Ga4AsP3 (P-43m) by HSE06 => magnetic moment 0.00 μB/formula unit